Task: estimate the DFT-r2SCAN result for Y2ScGa2 (space group P4/mbm) (remark: metallic, and in good metals electrons carry most of the heat).
Answer: bulk/shear modulus ratio 1.39, longitudinal speed of sound 5.28 km/s, S-wave velocity VS 3.20 km/s, mean sound speed 3.54 km/s, TD 366 K and theoretical minimum κL 0.79 W m-1 K-1

Q: What does DFT-r2SCAN give for LaYBiO2 (space group I4mm)?
A: The free-carrier plasma energy without interband screening is 4.44 eV, the lowest unscreened intraband plasma energy over electric-field directions is 0.22 eV, the lowest plasmon energy is 2.11 eV, the width Δ(ħω) of the transparency band above the plasmon is 0.31 eV, the solar absorptivity of the opaque material is 50 % and the T_lum (film thickness 10 nm) is 90 %.